First-principles data

Crystal; Theory; Vickers hardness HV from an empirical formula [GPa]; Longitudinal wave speed cL in a polycrystal [km/s]; Shear sound speed (polycrystalline) [km/s]; Debye temperature from elastic constants [K]
zincblende SiSn; WC; 5.777; 4.998; 2.907; 320.4